Computed values

DFT (PBEsol) run on ZrHfGeSiO8 in I-4 finished: cell volume V (24 atoms) = 240.0 Å³
r2SCAN meta-GGA run on V2Ta2Si4Sb3P in I4mm finished: cell volume = 397.4 Å³, number of formula units Z = 2
r2SCAN meta-GGA run on CuPtPdMg in P4/nmm finished: unit-cell volume (Z = 2) = 113.9 Å³
r2SCAN+rVV10 run on Zn(IO3)(NO3) in P3 finished: volume of the unit cell = 114.4 Å³, number of atoms in the cell = 9